When Ca$_{3}$YO$_{4}$ [R$\bar{3}$m] is calculated with r²SCAN, the reflectance difference between polarizations at 633 nm is 2 points, the mean interband contribution to Im ε between 800 and 2500 nm is 4.2, the mean absorption cross section per unit volume of a small sphere in water at wavelengths from 700 to 1350 nm is 34.9 μm² per μm³ and the mean absorption cross section per unit volume of a small sphere in water at wavelengths from 400 to 700 nm is 18.0 μm² per μm³.